| compound | symmetry | system | functional | remark | result |
|---|---|---|---|---|---|
| LaZrGa | P4/nmm, tetragonal | - | r2SCAN | - | net magnetic moment μ 0.00 μB/atom |
| CsK3H4O4 | P1, triclinic | - | HSE06 | - | calculated E_g 5.26 eV |
| CaHfSe3 | P6_3/mmc, hexagonal | - | r2SCAN+rVV10 | - | ε_2^inter(3 eV) 8.1; ε_2^inter(5 eV) 7.0 |
| TaAs(21-31) | P-6m2, hexagonal | - | r2SCAN | - | specific surface energy 1.86 J/m2 |
| Y2Zn5Si | P2_1/m, monoclinic | - | HSE06 | - | density of states N(E) averaged over approximately E_F ± 0.4 eV 0.293 states/eV per atom |
| Ti7Ge16WO48 | P1 | (110) surface | r2SCAN | - | specific surface energy 0.75 J/m2 |
| Ba3Bi2Te2S4 | R-3m, rhombohedral | negative charge carriers (e⁻) | r2SCAN+SOC | The undoped crystal's own electrons and holes change the coefficient by 10 μV/K or more up to 10¹⁸ per cm³ at 600 K and up to 10¹⁹ at 900 K, and the second set's often at heavier doping and lower temperature too. Those values hang on the gap, and on giving electrons and holes the same relaxation time. r2SCAN usually makes a gap too narrow. HSE06 gives these bands a gap of 0.33 eV | Seebeck coefficient (1e+18 cm⁻³ doping, 300 K) -291 μV/K; Seebeck coefficient (1e+19 cm⁻³ doping, 300 K) -108 μV/K; Seebeck coefficient (1e+20 cm⁻³ doping, 300 K) -29 μV/K |
| Ca2MgPd3 | R-3m, rhombohedral | - | r2SCAN | - | ε_2^inter(0.5 eV) 24; ε_2^inter(0.75 eV) 53; ε_2^inter(1 eV) 37; ε_2^inter(1.25 eV) 33; ε_2^inter(1.5 eV) 24; ε_2^inter(2 eV) 10 |
| Er7FeI12 | R-3, rhombohedral | - | r2SCAN+rVV10 | - | V_zz at the Fe nucleus 9.35 ×10²¹ V/m²; (V_xx − V_yy)/V_zz at the Fe site 0.08 |
| CBr2OS | P2_1/c, monoclinic | - | SevenNet-l3i5+D3(BJ) (machine-learned potential) | doubtful: it relaxed to a cell whose proportions differ from the given one's by over 8% | polycrystalline shear modulus in the Voigt-Reuss-Hill approximation 3.12 GPa; Young's modulus (Voigt–Reuss–Hill average) 7.59 GPa; Poisson's ratio from the Hill-averaged bulk and shear moduli 0.217 |
| Cs3Rb3ZnCoO5 | Cm, monoclinic | - | r2SCAN+U | - | atomic volume 23.8 Å³ per atom |
| In2GeS4 | Pnma, orthorhombic | - | r2SCAN shifted to the HSE06 gap | - | long-wavelength refractive index 2.79; optical permittivity ε_opt 7.79; index of refraction at 589 nm 3.16; long-wavelength Δn 0.118; Δn at 589 nm 0.052; direct absorption onset at α = 1 μm⁻¹ 1.99 eV |